Simulation summary

Compound; Symmetry; Method; Remark; Result; lab value
Rb3WCl7 (rubidium tungsten chloride); P4/mbm, No. 127; r²SCAN+U+rVV10; -; "energy above the convex hull 45 meV atom⁻¹; crystal density 3.49 g/cm³"; -
AgBSe2; Cc, No. 9; r2SCAN; -; "energy above the convex hull 73 meV atom⁻¹; cohesive energy of the solid 3.64 eV per atom; crystal density 4.93 g/cm³"; -
C9H10F6O5; P21, No. 4; r²SCAN+rVV10; -; "energy above the convex hull 244 meV atom⁻¹; cohesive energy of the solid 4.61 eV per atom; crystal density 1.80 g/cm³"; -
KCuPO4·H2O; P21/c; r2SCAN; -; "energy above the convex hull 1 meV atom⁻¹; cohesive energy of the solid 4.42 eV per atom; crystal density 3.00 g/cm³"; -
Sr2SmCu2GaO7; Ima2, No. 46; r2SCAN; 4f levels left out; "energy above the convex hull 0.0 meV atom⁻¹; crystal density 6.17 g/cm³; net non-4f magnetic moment 0.00 μB per formula unit"; -
Ra2OsH6 (radium osmium hydride); Fm-3m, No. 225; r2SCAN; -; "energy above the convex hull 0.0 meV atom⁻¹; cohesive energy of the solid 3.36 eV per atom; crystal density 7.58 g/cm³; formation energy with SOC -0.576 eV per atom"; -
La3PuO6 (lanthanum plutonium oxide); R-3, No. 148; r²SCAN+U; -; "energy above the convex hull 16 meV atom⁻¹; crystal density 6.94 g/cm³"; -
TaOAt2; C2/m, No. 12; r²SCAN+rVV10; One compound that might be among its lowest competing phases, Ta2At5 (structure by analogy, space group Ia-3d, with 168 atoms in its primitive cell), went uncalculated, so the energy above the hull may be too low; energy above the convex hull 7 meV atom⁻¹; -
ZnSb4(NH3)6S7; P-1; r²SCAN+rVV10; -; "energy above the convex hull 0.0 meV atom⁻¹; cohesive energy of the solid 3.33 eV per atom; crystal density 2.95 g/cm³; formation energy with SOC -0.402 eV per atom"; -
Sr3PuO6 (strontium plutonium oxide); R-3, No. 148; r2SCAN; -; "energy above the convex hull 0.0 meV atom⁻¹; cohesive energy of the solid 5.64 eV per atom; crystal density 5.79 g/cm³; formation energy with SOC -3.124 eV per atom"; Sr3PuO6 (phase not stated): formation enthalpy = -3042.1 kJ/mol (single crystal, 298.15 K)
Rb2TlScF6 (rubidium thallium scandium fluoride); R-3, No. 148; r2SCAN; -; "energy above the convex hull 17 meV atom⁻¹; cohesive energy of the solid 4.60 eV per atom; crystal density 4.60 g/cm³; formation energy with SOC -3.298 eV per atom"; -
Na2Ba6Si4O15; P21/c, No. 14; r2SCAN; -; "energy above the convex hull 0.0 meV atom⁻¹; cohesive energy of the solid 5.91 eV per atom; crystal density 4.93 g/cm³"; -
LiNdOSe; P4/nmm; r2SCAN; 4f levels left out; "energy above the convex hull 0.0 meV atom⁻¹; crystal density 5.58 g/cm³"; -
Tl3LaNd2Te6 (thallium lanthanum neodymium telluride); C2/m, No. 12; r²SCAN+rVV10; 4f levels left out; "energy above the convex hull 0.0 meV atom⁻¹; crystal density 6.88 g/cm³; formation energy with SOC -1.239 eV per atom"; -
RbFeOsO6 (rubidium iron osmium oxide); P312, No. 149; r²SCAN+U; -; "energy above the convex hull 115 meV atom⁻¹; crystal density 4.87 g/cm³; formation energy with SOC -1.380 eV per atom"; -
chalcopyrite cadmium germanium diphosphide; -; r2SCAN; -; "energy above the convex hull 0.0 meV atom⁻¹; cohesive energy of the solid 3.10 eV per atom; crystal density 4.56 g/cm³"; density = 4.48 g/cm³ (chalcopyrite)